Computed values

AsPd5Si [P4/mmm, No. 123] | MACE-MPA-0 (machine-learned potential) | formation energy from the elements: -0.40 eV/atom
CaFeO2Cl [C2/m], (100) surface, 4.7 Å film | r²SCAN (remark: not the ground state) | specific surface energy: 0.76 J m⁻²
Ag5AuCa6 [Cmmm, No. 65] | r²SCAN | bandwidth of hyperbolic dispersion: 0.00 eV | interband ε_2 averaged over 800–2500 nm: 4.8
ordered Ga0.625Al0.375Se0.875S0.125 [P3m1, No. 156], shear strain of +4.5% between the [11-20] and [0001] directions | HSE06+D3(BJ) | calculated min. direct gap: 1.761 eV
GeLiNO [Pmmn, No. 59] | GGA-PBEsol | min. optical phonon freq. at Γ (imag. as negative): 182.2 cm-1
orthorhombic beryllium silicon nitride [Pna21, No. 33], free holes | r2SCAN + spin-orbit coupling | thermoelectric power at 300 K and a carrier density of 1e+18 cm⁻³: 633 uV/K | thermoelectric power at 300 K and a carrier density of 1e+19 cm⁻³: 437 uV/K | thermoelectric power at 300 K and a carrier density of 1e+20 cm⁻³: 254 uV/K | thermoelectric power at 300 K and a carrier density of 1e+21 cm⁻³: 109 uV/K
Fe3Nb2Ru [P63/mmc, No. 194] | r²SCAN | magnetization M: 0.00 μB/atom
Ba3IrO7 [P4/mbm] | HSE | largest absolute integrated magnetization in any Ir atomic sphere: 0.39 μ_B
CaF4Mg [C2/c, No. 15], neutral copper at an interstitial site, 24-atom cell, chemical potentials of the pure elements | HSE (remark: doubtful: it includes the strain energy of another functional's geometry) | formation enthalpy: 5.16 eV
Cu3Al2NiO6 [C2/m] | PBEsol+DMFT | highest long-lived on-site d-electron moment in the paramagnetic (PM) phase: 1.774 μ_B | largest instantaneous d-shell magnetic moment: 1.835 μ_B
Ge3V5 [I4/mcm, No. 140], based on the r2SCAN crystal structure | RPA | formation energy from the elements: -0.39 eV/atom [experimental value: formation enthalpy -331.8 kJ/mol (tetragonal, 298 K)]
CSbTa6 [R-3, No. 148] | MACE-MPA-0 (machine-learned potential) (remark: without LO-TO splitting) | ω_max(Γ): 528 cm-1
HgMgTe3Zn [Imm2, No. 44], shear strain of +5.4% between the [010] and [001] directions | vdW-DF-C09 | calculated band gap: 0.71 eV
InLa6Sn [P4/mmm, No. 123] | r²SCAN | interband ε_2 averaged over 800–2500 nm: 44
AlN5Sc2Y2 [R3m, No. 160] | GGA-PBEsol | min. optical phonon freq. at Γ (imag. as negative): 103.4 cm-1
BaLa4Cu4FeO13 [P4/m], (110) surface, ending in half a plane of BaFeO over O | r²SCAN | direction-averaged surface stress (tensile positive): 0.8 N/m
Br4InPu [C2/c, No. 15] | r2SCAN+U | magnetization M: 0.83 μB/atom
Mo [Im-3m] | OFR2 | compression modulus: 278 GPa [experimental value: bulk modulus 261.2 GPa]
I4MgV [P2/m, No. 10] | rVV10 | volume per atom: 33.4 Å³/atom
BaSr2CaSnSeS4 [Pmn21] | TASK | calculated E_g^dir − E_g (TASK): 0.06 eV
Nb5C4N [R-3m], neutral C vacancy (site 2 of 2), 40-atom cell | r2SCAN+rVV10 | mean density of states in a window of roughly ±0.4 eV centred on E_F: 0.372 states/eV per atom
AgPd8 [I4/mmm, No. 139] | r²SCAN | R(450 nm): 64 % | R(550 nm): 68 % | R(633 nm): 70 % | R(650 nm): 71 %
Hf2MoTc2W2Zn [P4/mmm, No. 123] | r²SCAN | calculated band gap: 0.00 eV
N4PtSr8 [R-3m, No. 166] | r2SCAN+rVV10 | R(450 nm): 28 % | R(550 nm): 25 % | R(633 nm): 27 % | R(650 nm): 27 %